Simulation summary

crystal  space group  expt.  functional  result
Ni20Zn3P6  Fm-3m  -  DFT-r2SCAN  formation energy relative to the convex hull 21 meV/atom; cohesive energy per atom 4.46 eV/atom; total density of states (TDOS) at EF 0.29 per eV per atom; band value of the electronic specific heat coefficient 19.4 mJ/(mol K²); calculated density 7.92 g/cm³
cubic Br₁₂K₄Mn₃Na  Im3̄m  -  r2SCAN+U+rVV10  formation energy relative to the convex hull 64 meV/atom; total density of states (TDOS) at EF 0.24 per eV per atom; band value of the electronic specific heat coefficient 11.4 mJ/(mol K²); calculated density 3.60 g/cm³
Cs3Pb2F9  P-3m1  -  DFT-r2SCAN  formation energy relative to the convex hull 97 meV/atom; cohesive energy per atom 3.69 eV/atom; total density of states (TDOS) at EF 0.02 per eV per atom; band value of the electronic specific heat coefficient 0.8 mJ/(mol K²); calculated density 5.22 g/cm³; formation energy with SOC -2.534 eV/atom
Sr2Pd4PtGe3  P-4m2  -  DFT-r2SCAN  formation energy relative to the convex hull 112 meV/atom; cohesive energy per atom 4.39 eV/atom; total density of states (TDOS) at EF 0.57 per eV per atom; band value of the electronic specific heat coefficient 13.4 mJ/(mol K²); calculated density 8.51 g/cm³; formation energy with SOC -0.646 eV/atom
cubic Ga₁₆Hf₆Rh₇  Fm3̄m  -  DFT-r2SCAN  formation energy relative to the convex hull 46 meV/atom; cohesive energy per atom 4.85 eV/atom; total density of states (TDOS) at EF 0.47 per eV per atom; band value of the electronic specific heat coefficient 31.9 mJ/(mol K²); calculated density 10.51 g/cm³; formation energy with SOC -0.647 eV/atom
YFeGe  I4/mmm  -  DFT-r2SCAN  formation energy relative to the convex hull 125 meV/atom; cohesive energy per atom 4.75 eV/atom; total density of states (TDOS) at EF 0.55 per eV per atom; band value of the electronic specific heat coefficient 3.87 mJ/(mol K²); calculated density 6.34 g/cm³
orthorhombic Br₆Sc₄Se  Pbam  -  r2SCAN+rVV10  formation energy relative to the convex hull 14 meV/atom; cohesive energy per atom 4.38 eV/atom; total density of states (TDOS) at EF 0.39 per eV per atom; band value of the electronic specific heat coefficient 10.1 mJ/(mol K²); calculated density 3.95 g/cm³
orthorhombic CSc₄Se₃  Cmmm  -  DFT-r2SCAN  formation energy relative to the convex hull 19 meV/atom; cohesive energy per atom 5.52 eV/atom; total density of states (TDOS) at EF 0.36 per eV per atom; band value of the electronic specific heat coefficient 6.80 mJ/(mol K²); calculated density 4.82 g/cm³
tetragonal BiGe₂O₈Zr  I4̄m2  -  DFT-r2SCAN  formation energy relative to the convex hull 93 meV/atom; cohesive energy per atom 5.26 eV/atom; total density of states (TDOS) at EF 0.19 per eV per atom; band value of the electronic specific heat coefficient 5.5 mJ/(mol K²); calculated density 6.36 g/cm³; formation energy with SOC -2.010 eV/atom
tetragonal GeRh₃  I4/mcm  -  DFT-r2SCAN  formation energy relative to the convex hull 41 meV/atom; cohesive energy per atom 5.36 eV/atom; total density of states (TDOS) at EF 0.82 per eV per atom; band value of the electronic specific heat coefficient 7.72 mJ/(mol K²); calculated density 11.39 g/cm³
tetragonal Ga₅IrTi  P4/mmm  -  DFT-r2SCAN  formation energy relative to the convex hull 43 meV/atom; cohesive energy per atom 4.12 eV/atom; total density of states (TDOS) at EF 0.39 per eV per atom; band value of the electronic specific heat coefficient 6.44 mJ/(mol K²); calculated density 8.64 g/cm³; formation energy with SOC -0.399 eV/atom
tetragonal Ga₃Ho₅  P4/ncc  -  DFT-r2SCAN  formation energy relative to the convex hull 10 meV/atom; total density of states (TDOS) at EF 0.61 per eV per atom; band value of the electronic specific heat coefficient 11.52 mJ/(mol K²); calculated density 8.59 g/cm³
orthorhombic Pd₅Te  Cmmm  -  DFT-r2SCAN  formation energy relative to the convex hull 46 meV/atom; cohesive energy per atom 3.96 eV/atom; total density of states (TDOS) at EF 0.61 per eV per atom; band value of the electronic specific heat coefficient 8.64 mJ/(mol K²); calculated density 11.42 g/cm³; formation energy with SOC -0.154 eV/atom
tetragonal Co₃IrLa₂P₄  P4̄m2  -  DFT-r2SCAN  formation energy relative to the convex hull 54 meV/atom; cohesive energy per atom 5.26 eV/atom; total density of states (TDOS) at EF 0.47 per eV per atom; band value of the electronic specific heat coefficient 11.0 mJ/(mol K²); calculated density 8.25 g/cm³; formation energy with SOC -0.989 eV/atom
tetragonal GaMoRh₆  P4/mmm  -  DFT-r2SCAN  formation energy relative to the convex hull 0.0 meV/atom; cohesive energy per atom 5.47 eV/atom; total density of states (TDOS) at EF 0.61 per eV per atom; band value of the electronic specific heat coefficient 11.44 mJ/(mol K²); calculated density 11.71 g/cm³
trigonal Mn₈Mo₃Ru  P3m1  -  DFT-r2SCAN  formation energy relative to the convex hull 143 meV/atom; cohesive energy per atom 3.99 eV/atom; total density of states (TDOS) at EF 0.87 per eV per atom; band value of the electronic specific heat coefficient 24.6 mJ/(mol K²); calculated density 8.68 g/cm³
TbCd3  P63/mmc  -  DFT-r2SCAN  formation energy relative to the convex hull 0.0 meV/atom; total density of states (TDOS) at EF 0.46 per eV per atom; band value of the electronic specific heat coefficient 4.36 mJ/(mol K²); calculated density 8.89 g/cm³
orthorhombic PPdRh  Pnma  -  DFT-r2SCAN  formation energy relative to the convex hull 0.0 meV/atom; cohesive energy per atom 5.01 eV/atom; total density of states (TDOS) at EF 0.18 per eV per atom; band value of the electronic specific heat coefficient 1.29 mJ/(mol K²); calculated density 9.65 g/cm³
orthorhombic IrNb  Pmma  IrNb (L1_0, P4/mmm): density 15.2 g/cm³  DFT-r2SCAN  formation energy relative to the convex hull 8 meV/atom; cohesive energy per atom 7.36 eV/atom; total density of states (TDOS) at EF 0.76 per eV per atom; band value of the electronic specific heat coefficient 3.58 mJ/(mol K²); calculated density 14.93 g/cm³; formation energy with SOC -0.579 eV/atom
hexagonal AuInMg  P6̄2m  -  DFT-r2SCAN  formation energy relative to the convex hull 69 meV/atom; cohesive energy per atom 2.91 eV/atom; total density of states (TDOS) at EF 0.37 per eV per atom; band value of the electronic specific heat coefficient 2.61 mJ/(mol K²); calculated density 9.11 g/cm³; formation energy with SOC -0.407 eV/atom
orthorhombic Ge₃Pt₂RuSc₃  Amm2  -  DFT-r2SCAN  formation energy relative to the convex hull 23 meV/atom; cohesive energy per atom 5.62 eV/atom; total density of states (TDOS) at EF 0.49 per eV per atom; band value of the electronic specific heat coefficient 10.44 mJ/(mol K²); calculated density 9.30 g/cm³; formation energy with SOC -1.018 eV/atom
Ba3In3Ga2  P63/mmc  -  DFT-r2SCAN  formation energy relative to the convex hull 69 meV/atom; cohesive energy per atom 2.91 eV/atom; total density of states (TDOS) at EF 0.46 per eV per atom; band value of the electronic specific heat coefficient 8.72 mJ/(mol K²); calculated density 5.88 g/cm³
rhombohedral Fe₃IrSi₄  R3  -  DFT-r2SCAN  formation energy relative to the convex hull 35 meV/atom; cohesive energy per atom 5.34 eV/atom; total density of states (TDOS) at EF 0.46 per eV per atom; band value of the electronic specific heat coefficient 8.72 mJ/(mol K²); calculated density 8.38 g/cm³; formation energy with SOC -0.356 eV/atom
VAlB4  Immm  -  DFT-r2SCAN  formation energy relative to the convex hull 22 meV/atom; cohesive energy per atom 5.90 eV/atom; total density of states (TDOS) at EF 0.21 per eV per atom; band value of the electronic specific heat coefficient 3.00 mJ/(mol K²); calculated density 4.12 g/cm³
Rh3PuO6  Cmmm  -  DFT-r2SCAN  formation energy relative to the convex hull 72 meV/atom; cohesive energy per atom 5.26 eV/atom; total density of states (TDOS) at EF 0.38 per eV per atom; band value of the electronic specific heat coefficient 9.0 mJ/(mol K²); calculated density 9.10 g/cm³; formation energy with SOC -1.607 eV/atom
Zr3B4  Immm  -  DFT-r2SCAN  formation energy relative to the convex hull 38 meV/atom; cohesive energy per atom 6.85 eV/atom; total density of states (TDOS) at EF 0.41 per eV per atom; band value of the electronic specific heat coefficient 6.79 mJ/(mol K²); calculated density 6.20 g/cm³
γ′-tetrairon nitride (Fe4N)  -  density 7.21 g/cm³ (roaldite, γ')  DFT-r2SCAN  formation energy relative to the convex hull 20 meV/atom; cohesive energy per atom 4.75 eV/atom; total density of states (TDOS) at EF 0.48 per eV per atom; band value of the electronic specific heat coefficient 5.70 mJ/(mol K²); calculated density 7.24 g/cm³
Co2Pt  I41/amd  -  DFT-r2SCAN  formation energy relative to the convex hull 29 meV/atom; cohesive energy per atom 5.14 eV/atom; total density of states (TDOS) at EF 0.80 per eV per atom; band value of the electronic specific heat coefficient 5.67 mJ/(mol K²); calculated density 13.81 g/cm³; formation energy with SOC -0.087 eV/atom
cubic manganese (Mn)  I4̄3m  cohesive energy 285 kJ/mol (sublimation enthalpy), Sommerfeld coefficient 14 mJ/(mol K²) (low-temperature calorimetry), density 7.473 g/cm³ (α, cubic (A12), 298 K)  DFT-r2SCAN  formation energy relative to the convex hull 119 meV/atom; cohesive energy per atom 3.11 eV/atom; total density of states (TDOS) at EF 0.92 per eV per atom; band value of the electronic specific heat coefficient 2.17 mJ/(mol K²); calculated density 6.38 g/cm³
monoclinic K₂S₆UZr₂  C2/m  -  r2SCAN+rVV10  formation energy relative to the convex hull 28 meV/atom; cohesive energy per atom 5.29 eV/atom; total density of states (TDOS) at EF 0.38 per eV per atom; band value of the electronic specific heat coefficient 9.9 mJ/(mol K²); calculated density 4.10 g/cm³; formation energy with SOC -1.804 eV/atom
hexagonal Al₃MnNb₂  P6₃/mmc  -  DFT-r2SCAN  formation energy relative to the convex hull 0.0 meV/atom; cohesive energy per atom 4.88 eV/atom; total density of states (TDOS) at EF 0.51 per eV per atom; band value of the electronic specific heat coefficient 7.20 mJ/(mol K²); calculated density 5.73 g/cm³
monoclinic Cu₂LaSn₂  C2/m  -  DFT-r2SCAN  formation energy relative to the convex hull 0.0 meV/atom; cohesive energy per atom 4.16 eV/atom; total density of states (TDOS) at EF 0.28 per eV per atom; band value of the electronic specific heat coefficient 3.30 mJ/(mol K²); calculated density 7.74 g/cm³; formation energy with SOC -0.509 eV/atom